Simulation summary

formula & symmetry & theory & N(E$_{F}$) [per eV per atom] \\
\hline
CaYIr6B4 & Pmmm & DFT-r2SCAN & 0.24 \\
AlGa$_{4}$Zn$_{3}$Ba$_{2}$ & P-4m2, no. 115 & DFT-r2SCAN & 0.34 \\
RhCu$_{2}$SeS$_{2}$ & C2/m, no. 12 & DFT-r2SCAN & 0.59 \\
BaGeF & R-3m, no. 166 & DFT-r2SCAN & 0.031 \\
AlPdSc$_{2}$ & P4/mmm, no. 123 & DFT-r2SCAN & 0.41 \\
Ni$_{3}$Cr & I4/mmm, no. 139 & DFT-r2SCAN & 1.00 \\
MnCu5Au6 & P2/m & DFT-r2SCAN & 0.30 \\
PuB$_{2}$H$_{8}$ & R-3m, no. 166 & DFT-r2SCAN & 0.019 \\
Sc3Ir2Pt & P4/mmm & DFT-r2SCAN & 0.36 \\
C14 Mg$_{2}$Ca & - & DFT-r2SCAN & 0.57 \\
Al$_{2}$W$_{3}$V$_{3}$ & Pmm2, no. 25 & DFT-r2SCAN & 0.83 \\
Ga$_{2}$AgMg & C2/c, no. 15 & DFT-r2SCAN & 0.30 \\
Ca2PdGe & Amm2 & DFT-r2SCAN & 0.57 \\
Al$_{2}$ZrGe$_{2}$ & Cmcm, no. 63 & DFT-r2SCAN & 0.45 \\
Zr3SiC2 & P63/mmc & DFT-r2SCAN & 0.28 \\
VNi12Cu3 & P4/mmm & DFT-r2SCAN & 0.85 \\